Computed values

[r2SCAN+rVV10] B1 lanthanum monotelluride (LaTe): E_hull = 0.0 meV/atom, E_coh = 5.21 eV atom⁻¹, DOS(EF) = 0.69 per eV per atom, Sommerfeld parameter γ from the bare DOS at EF = 3.28 mJ/(mol K²), crystallographic density Dx = 6.56 g/cm^3, formation energy per atom including spin-orbit coupling = -1.836 eV atom⁻¹ [measured: Sommerfeld coefficient = 5.24 mJ/(mol K²) (NaCl type, separated from specific heat at medium temperatures), density = 6.68 g/cm³ (cubic, theoretical density), formation enthalpy = -279.2 kJ/mol, or -1.447 eV/atom (298 K, Knudsen effusion mass spectrometry)]